Q: What does DFT-r2SCAN give for CsZr6C4Bi3 in R-3m (remark: the magnetic order is undecided)?
A: The net moment is 0.95 μB/formula unit.

Task: estimate the DFT-r2SCAN result for cubic C1 Lu1 Ru3 in #221.
Answer: net moment 0.00 μB/formula unit

Task: estimate the r2SCANh result for Ca8Mg8(AsO4)7(PO4)F8 in C2.
Answer: magnetic moment per formula unit 0.00 μB

Q: What does DFT-r2SCAN give for Hg3Pt2Ir3Te6 in Cmcm?
A: The total spin moment per formula unit is 0.00 μB.

Task: estimate the DFT-r2SCAN result for tetragonal Mg1 Ni14 V1 in #123.
Answer: magnetic moment 7.15 μB/formula unit

Q: What does AM05 give for monoclinic Co3 Fe2 Ni6 Ru1 in #8 (remark: another spin order may be lower)?
A: The net magnetic moment is 11.66 μB per formula unit.

Task: estimate the r2SCAN+rVV10 result for trigonal Br7 Sc3 Se1 in #156.
Answer: net moment 0.00 μB per formula unit

Task: estimate the r2SCAN+U result for orthorhombic Co1 Fe2 K2 O6 in #21.
Answer: magnetic moment 0.00 μB per formula unit

Q: What does DFT-PBEsol give for tetragonal Ag2 Mn1 Sn1 Te4 in #121 (remark: other calculations of this phase find no net moment)?
A: The total magnetic moment is 4.51 μB/formula unit.

Task: estimate the DFT (LDA) result for PuIn3 in P4/mmm (remark: not the ground state).
Answer: total magnetic moment per formula unit 0.00 μB

Q: What does r2SCAN+rVV10 give for orthorhombic K2 S1 Se2 in #36?
A: The total magnetic moment is 0.00 μB/formula unit.

Task: estimate the rev-vdW-DF2 result for PbSnI4 in P21/m.
Answer: net moment 0.00 μB per formula unit